DFT results

[MACE-MPA-0 (machine-learned potential)] zirconium titanium nitride Zr3TiN [Pm-3m, #221]: unit cell volume (5 atoms) = 90.77 Å³